First-principles data

CaLaCdCu [F-43m]; HSE12; average DOS within approximately ±0.2 eV of the Fermi level 0.572 states/eV per atom; average band velocity magnitude at E_F 4.688 10⁵ m/s
Na4PbGe2S6 [C2]; r²SCAN shifted to the HSE06 gap; optical absorption edge at 1 μm⁻¹ (direct transitions only) 2.89 eV; computed onset–gap separation (E_onset − E_gap) 0.09 eV; optical absorption edge at 10 μm⁻¹ (direct transitions only) 3.49 eV; α_dir(589 nm) 0.00 per μm; ideal solar conversion efficiency of a 0.5 micron thick PV cell without phonon-assisted absorption 5.6 %
YNi on CdZnTe2(001); DFT (r2SCAN); energy per unit interface area -0.56 J m-2
Ru2CrGe [Fm-3m]; DFT (r2SCAN); net magnetic moment μ 0.00 μB/atom
trigonal ZrTe2 (0001)/hexagonal CdBr2 (0001); r²SCAN+rVV10; shortest nearest-neighbour distance across the interface 3.99 Å; interface dipole (ID) 0.0722 eV
TiCl2 [Fmm2], sheet, 4 layers; rev-vdW-DF2; cleavage energy 0.28 J m-2
IrSb2 [P21/c], (001)-oriented surface, outermost layer Sb, subsurface Sb and Ir; DFT (r2SCAN); surface energy γ 1.09 J m-2
Rb2MgGeBr6 [Fm-3m]; r²SCAN+rVV10; electron effective mass for density of states calculations 0.85 mₑ; effective density of states for electrons at T = 300 K 2e+19 cm⁻³; ΔE to next CB 1.73 eV; hole mass 1.2 mₑ; m*_DOS,h 6.5 mₑ; effective density of states in the valence band at 300 K 4.1e+20 cm⁻³
Ba2RhN2 [I4/mmm]; DFT (r2SCAN); DOS(E_F) 0.68 per eV per atom
Mn2B [I4/mcm], +3% axial strain along [100] at fixed cross-section; DFT (PBEsol); average DOS within approximately ±0.2 eV of the Fermi level 0.812 states/eV per atom; E_strain 12.00 meV atom⁻¹; uniaxial tensile stress (negative in compression) 15.42 GPa
CsCdAuS2 [Cmme]; r²SCAN and r²SCAN+rVV10; ε_inf 4.87; vibrational part of the static dielectric constant 4.72; RI 2.21; linear birefringence 0.254; below-bandgap Fresnel reflectance 0.142; electronic polarisability 18.6 Å³ per formula unit
BiGeTe3 [P-31m], holes; r²SCAN + SOC (remark: The undoped crystal's own electrons and holes change the coefficient by 10 μV/K or more up to 10¹⁸ per cm³ at 300 K, up to 10¹⁹ at 600 K and up to 10²⁰ at 900 K, and the second set's often at heavier doping and lower temperature too. Those values, of which some even have their sign reversed, hang on the gap, and on giving electrons and holes the same relaxation time. r2SCAN usually makes a gap too narrow. HSE06 gives these bands a gap of 0.08 eV); (PF/τ)_max (300 K) 7.9 ×10¹⁰ W/(m K² s); (PF/τ)_max (600 K) 24 ×10¹⁰ W/(m K² s); (PF/τ)_max (900 K) 42 ×10¹⁰ W/(m K² s)